| Compound | Symmetry | Functional | Result |
|---|---|---|---|
| InAl3N2As2 | P3m1, No. 156 | DFT (PBEsol) | unit cell volume 139.6 Å³; number of formula units Z 1 |
| PtGe6Se3Te4 | R3m | r2SCAN+rVV10 | cell volume (hexagonal axes, 42 atoms) 1027 Å³ |
| CClF3 | Cmc21 | r2SCAN+rVV10 | cell volume 304.2 Å³; number of formula units Z 4; volume per atom 15.21 Å³ |
| NiAs-type TiTe | P63/mmc, No. 194 | r2SCAN meta-GGA | cell volume (4 atoms) 85.37 Å³ |